First-principles data

Formula; Symmetry; System; Functional; Remark; Result; measured
Ga4AlAs5; I-4; -; DFT (PBEsol); -; lowest zone-center optical phonon frequency (negative if imaginary) 85.58 cm-1; -
NbNi2; Immm; -; DFT (PBEsol); without LO-TO splitting; highest phonon wavenumber at q = 0 (without LO–TO splitting) 243 cm-1; -
SrCaPdZn; R3m, No. 160; -; r2SCAN+rVV10; -; "real part of the relative permittivity at 633 nm -9.7; dielectric loss factor ε″ at 633 nm wavelength 6.1"; -
Ca2MgAg; Amm2, No. 38; -; r2SCAN meta-GGA; -; "hyperbolic bandwidth 0.00 eV; absorptive part ε_2 of the interband dielectric function averaged from 800 to 2500 nm 29"; -
Rb2VI5Br; Fmm2, No. 42; -; r2SCAN+U+rVV10; -; enthalpy of formation -1.05 eV atom⁻¹; -
Ag2TeS3; Cc, No. 9; -; r2SCAN + spin-orbit coupling; -; intrinsic σ/τ at 900 K 0.00092 ×10¹⁸ per Ω m s; -
Ag2In2GaSn3; C222, No. 21; -1% biaxial strain parallel to (100); r2SCAN meta-GGA; -; V/N 23.2 Å³/atom; -
YNi2As2; I4/mmm, No. 139; -; r2SCAN meta-GGA; metallic, and in good metals electrons carry most of the heat; "ratio of bulk modulus to shear modulus 2.35; longitudinal sound velocity 5.15 km s⁻¹; v_t 2.68 km s⁻¹; average acoustic velocity 3.00 km s⁻¹; θ_D 355 K; minimal lattice thermal conductivity (k_min) 0.93 W/mK"; -
HfVTe4; P2/m, No. 10; -; r2SCAN+rVV10; -; "spontaneous magnetization 0.10 T; degree of spin polarisation at the Fermi energy 51 %"; -
C2H2F5N3S; P21/c, No. 14; -; HSE06 hybrid DFT; -; calculated E_gap 5.98 eV; -
Bi2W2O9; Pbcn, No. 60; C replacing O, 8d (0.25, 0.01, 0.41), at the defect's most favourable chemical potentials; r2SCAN with HSE06 band edges; further charges may be stable; "defect formation energy at the valence band maximum (q = +4) -5.97 eV; defect formation energy at the valence band maximum (q = -1) 7.34 eV; defect formation energy at the valence band maximum (q = -2) 9.33 eV"; -
ZrCu2Zn; Fm-3m, No. 225; -; PBEsol+SOC; -; lowest zone-center optical phonon frequency (negative if imaginary) 139.4 cm-1; -
Nb3GaC2; P63/mmc; -; HSE06 hybrid DFT; -; V/N 13.2 Å³/atom; -
hexagonal lanthana; -; -; HSE06+BSE; doubtful; "binding energy E_b of the lowest-energy direct exciton 0.487 eV; refractive index at 589 nm including excitonic effects 2.208"; refractive index = 2.03 (at 589 nm, only one index listed)
SmRu2B2; Fddd, No. 70; -; r2SCAN meta-GGA; -; "plasma frequency along the a axis 1.9 eV; ω_p (E ∥ b) 3.4 eV; plasma frequency ω_p along c 3.1 eV"; -
Pt5In; P-62m, No. 189; -1.6% biaxial strain parallel to (0001); HSE06 hybrid DFT; -; lowest zone-center optical phonon frequency (negative if imaginary) 40.76 cm-1; -
HfNiAl; P-62m, No. 189; -; r2SCAN meta-GGA; -; V/N 15.4 Å³/atom; -
thorium monoselenide (100) grown on copper disulfide (100); -; -; r2SCAN+rVV10; -; "W_sep 2.26 J m⁻²; shortest distance across the interface 2.55 Å; contact potential difference (CPD) -2.44 eV"; -
alpha-Al2O3; R-3c; Ga on Al's site; PBE0; -; (1+/0) charge transition level above the VBM 0.54 eV; -
PbGa2O4; Ama2, No. 40; -; r2SCAN meta-GGA; -; "refractive index for polarisation parallel to the a-axis 1.965; index of refraction for b-polarized light 1.946; index of refraction for c-polarized light 1.983"; -
ScRuRhIn; Pmmm, No. 47; -; r2SCAN meta-GGA; -; "lightness in the CIE L*a*b* color space 74; a* 1; CIE b* 2; CIELAB chroma 3"; -
GaN/In0.25Al0.75N on Mg0.0625Zn0.9375O(0001); -; -; HSE06 + spin-orbit coupling; -; "calculated E_g(GaN) 3.029 eV; calculated E_g(In0.25Al0.75N) 3.555 eV"; -
Nb3Co2Si; Fd-3m, No. 227; -; r2SCAN meta-GGA; -; "elastic constant C11 271 GPa; elastic constant C12 169 GPa; elastic constant C44 69.3 GPa"; -
LuBiO3; C2/c, No. 15; Bi monovacancy; HSE06 hybrid DFT; -; "(1+/0) charge transition level below the CBM 3.16 eV; (0/1-) charge transition level above the VBM 1.13 eV; (0/1-) charge transition level below the CBM 2.97 eV; (1-/3-) charge transition level above the VBM 1.38 eV; (1-/3-) charge transition level below the CBM 2.72 eV"; -
NiP4O12; C2/c, No. 15; -; r2SCAN+U; -; V/N 12.5 Å³/atom; -
ScCu5Al7; Imm2; -; r2SCAN meta-GGA; -; "R(450 nm) 62 %; R(550 nm) 61 %; R(633 nm) 62 %; R(650 nm) 61 %"; -
MgIn; R-3m; -; r2SCAN meta-GGA; -; "abs(C_Q) for In 266 MHz; frequency of the uppermost In NQR line 44.3 MHz"; -
zinc-blende CdTe; F-43m; holes; r2SCAN + spin-orbit coupling; The undoped crystal's own electrons and holes change the coefficient by 10 μV/K or more up to 10¹⁸ per cm³ at 900 K, and the second set's often at heavier doping and lower temperature too. Those values hang on the gap, and on giving electrons and holes the same relaxation time. r2SCAN usually makes a gap too narrow. HSE06 gives these bands a gap of 1.28 eV; "S (900 K, doping 1e+18 cm⁻³) 607 uV/K; S (900 K, doping 1e+19 cm⁻³) 426 uV/K; S (900 K, doping 1e+20 cm⁻³) 236 uV/K; S (900 K, doping 1e+21 cm⁻³) 95 uV/K"; -
Zr3Mn2Fe; P4/mmm, No. 123; -; r2SCAN meta-GGA; -; "Fermi-level DOS projected onto Zr 4d orbitals (per eV per Zr atom) 0.79; Fermi-level DOS projected onto Mn 3d orbitals (per eV per Mn atom) 0.80; Fermi-level DOS projected onto Fe 3d orbitals (per eV per Fe atom) 0.62"; -
La2NiZrS5; Cmc21, No. 36; -; r2SCAN meta-GGA; -; "shear modulus of elasticity 42.2 GPa; E 109 GPa; Poisson coefficient 0.29; density ρ 5.21 g/cm³; inverse volume compressibility 86.3 GPa; A_U 0.35"; -
CrTiMoO6; P42nm, No. 102; -; r2SCAN + spin-orbit coupling; -; "Cr orbital magnetic moment (spin quantization axis along c) -0.029 μ_B; Mo orbital magnetic moment (spin quantization axis along c) -0.050 μ_B; orbital moment of Cr for a-axis magnetisation -0.028 μ_B; orbital moment of Mo for a-axis magnetisation -0.039 μ_B"; -
Co3Ni2Si5; P4/mmm, No. 123; -; HSE06 hybrid DFT; -; "DOS within ~0.2 eV of E_F 0.123 states/eV per atom; spin polarisation in the vicinity of the Fermi level 25.24 %; maximum spin magnetic moment on a single atom 1.087 μ_B"; -